{"formula": "YGaAl2O6", "sg": "R32", "xc": "DFT-PBE", "unit cell volume (hexagonal axes, 30 atoms) [Å³]": 299.8, "volume per atom [Å³]": 9.992}
{"formula": "ZrSi3O8", "sg": "Cm", "xc": "DFT-PBE", "volume of the unit cell (Z = 2) [Å³]": 255.6, "volume per atom [Å³]": 10.65}
{"formula": "H3Se2", "sg": "P1", "xc": "DFT (LDA)", "cell volume V (Z = 2) [Å³]": 143.1}
{"formula": "B2Mn3O8Ti", "sg": "Pmc21", "xc": "PBE+U", "cell volume (28 atoms) [Å³]": 304.1, "volume per atom [Å³]": 10.86}